| compound | symmetry | system | functional | remark | magnetic moment per atom [μ_B/atom] | lab value |
|---|---|---|---|---|---|---|
| CuNiCoSnS$_{4}$ | P1 | - | r2SCAN+rVV10 | - | 0.00 | - |
| Rb2FeBr4 | I4/mmm | - | DFT (PBEsol) | not the ground state | 0.57 | - |
| Fe$_{3}$Co$_{3}$PdNi$_{5}$ | Pmm2 | - | DFT (r2SCAN) | - | 1.48 | - |
| La$_{6}$MnZnN$_{2}$ | I4/mmm | (110) plane strained biaxially by +2.4% | DFT-LDA | - | 0.35 | - |
| Sr$_{8}$AlHf$_{7}$N$_{16}$ | C2/m | - | r2SCANh | - | 0.00 | - |
| EuBe$_{13}$ | Fm$\bar{3}$c | - | DFT (r2SCAN) | - | 0.50 | - |
| K$_{3}$Mg$_{3}$Mn$_{2}$Zn$_{7}$P$_{9}$ | P3m1 | - | DFT (r2SCAN) | - | 0.00 | - |
| Nb$_{2}$WCr | P4/mmm | - | DFT (r2SCAN) | - | 0.00 | - |
| Pu$_{2}$Si$_{2}$O$_{7}$ | C2/m | - | r2SCAN+U | - | 0.00 | - |
| VFe$_{5}$ | P2/m | - | MS-PBEl | doubtful | 1.56 | - |
| ZrO$_{2}$ | Cmcm | - | DFT (r2SCAN) | - | 0.00 | - |
| LaFe2AmO6 | Pmn21 | - | r2SCAN+U | - | 0.60 | - |
| CaGaAl$_{3}$ON$_{4}$ | R3m | - | DFT (r2SCAN) | - | 0.00 | - |
| TaVO$_{5}$ | Pnma | - | DFT (r2SCAN) | - | 0.00 | - |
| Y$_{2}$Zn$_{3}$Sn | Fmmm | - | DFT (r2SCAN) | - | 0.05 | - |
| BaSnTe$_{2}$ | R$\bar{3}$m | - | DFT (r2SCAN) | - | 0.00 | - |
| Zn$_{3}$FeS$_{4}$ | I$\bar{4}$2m | - | DFT (r2SCAN) | - | 0.50 | - |
| SrNp$_{4}$O$_{12}$ | C2/m | - | r2SCAN+U | - | 0.00 | - |
| LiBi$_{2}$Cl$_{7}$ | P$\bar{1}$ | - | r2SCAN+rVV10 | - | 0.00 | - |
| LiLa$_{5}$Si$_{4}$ON$_{10}$ | P1 | - | DFT (r2SCAN) | - | 0.00 | - |
| rutile-type FeF$_{2}$ | - | - | r2SCAN+rVV10 | in its own antiferromagnetic order | 0.00 | FeF2 (amorphous): saturation moment per atom 1.3 μB (film, approximate; saturated at high field, below 21 K, magnetization) |
| NaSc2UO6 | R3, no. 146 | - | r2SCAN+U | - | 0.10 | - |
| KLi3U2Se6 | C2/m | - | r2SCAN+rVV10 | - | 0.33 | - |
| YFe2O4 | C2/m | - | r2SCAN+U | - | 0.00 | - |
| MnSb$_{4}$ | Fmmm | - | DFT (PBEsol) | - | 0.00 | - |
| Ag8PdGa7O16 | C2/m | - | DFT (r2SCAN) | - | 0.00 | - |
| NiNb2O6 | P-1 | - | r2SCAN+U | the magnetic order is undecided | 0.22 | - |
| NaTl$_{3}$Fe$_{2}$Cl$_{8}$ | C2 | - | r2SCAN+U+rVV10 | - | 0.00 | - |
| NiMoF$_{6}$ | R$\bar{3}$ | - | MGGAC | - | 0.00 | - |
| C12H20N14Ni | P-1 | - | r2SCAN+rVV10 | - | 0.04 | - |
| CsNaMnCl$_{6}$ | P312 | - | r2SCAN+U+rVV10 | - | 0.33 | - |
| AmOBr | P4/nmm | - | DFT (r2SCAN) | - | 2.00 | - |